Computed values

r²SCAN+rVV10 run on RbCdP [P6₃/mmc] finished: effective mass of electrons = 0.09 m_e
DFT-LDA run on CaMgS2 [Cmcm] finished: effective mass of electrons = 0.57 m_e
r2SCAN meta-GGA run on perovskite CdTiO₃ [Pnma] (remark: doubtful) finished: effective mass of electrons = 0.89 m_e
r2SCAN meta-GGA run on Y₂BiIrO₈ [Cmmm] finished: effective mass of electrons = 7.00 m_e